DFT results

With r²SCAN, we obtain for Hg3S2Se [C2/c] a unit-cell volume of 647.4 Å³ and a number of atoms in the cell of 24.
With r²SCAN, we obtain for AlAs3GaIn2P [Pmm2] a cell volume V of 198.6 Å³ and a number of formula units Z of 1.
Calculations on GaAl3As4 [Cm] with LDA yield a volume of the unit cell of 358.2 Å³ and a number of formula units Z of 2.
Calculations on alpha-alane (AlH3) with MACE-MPA-0 (machine-learned potential) yield a volume of the unit cell (hexagonal axes) of 214.6 Å³ and a number of atoms in the cell of 24.
With r²SCAN, we obtain for AlReSn [P4/nmm] a cell volume V of 99.91 Å³ and a number of formula units Z of 2.
Calculations on AgBr6Rb2Sc [Fm-3m] with PET-OMat-S (machine-learned potential) yield a cell volume V of 1350 Å³ and a number of atoms in the cell of 40.
Calculations on spinel CdIn2O4 with RPBE yield a unit-cell volume of 827.7 Å³ and a number of formula units Z of 8.
Calculations on PbBrF [P4/nmm] with r2SCAN+D4 yield a cell volume V (Z = 2) of 133.0 Å³ and a volume per atom of 22.17 Å³.
Calculations on Ca2O4Zr [Pbam] with PBEsol yield a unit cell volume (Z = 2) of 182.0 Å³.
Calculations on AsCu3 [P6322] with SG4 yield a unit cell volume of 117.1 Å³ and a number of formula units Z of 2.
Calculations on ordered BaThSb0.5As1.5 [R-3m] with r2SCAN+rVV10 yield a unit cell volume (hexagonal axes, 48 atoms) of 1593 Å³.
Calculations on HfZr3O8 [Cmmm] with r²SCAN yield a cell volume V of 306.3 Å³, a number of formula units Z of 2 and a volume per atom of 12.76 Å³.